r²SCAN+D3(BJ) run on Zn6ZrO8 (zinc zirconium oxide) in Fm-3m finished: volume of the unit cell (Z = 4) = 635.2 Å³
PET-OMat-S (machine-learned potential) run on PdLaSiGe in Amm2 finished: volume of the unit cell (Z = 4) = 330.0 Å³